1. DyCr(BO3)2 [R-3, No. 148]: r2SCAN+U rigidity modulus 79 GPa, Young's modulus of elasticity 208 GPa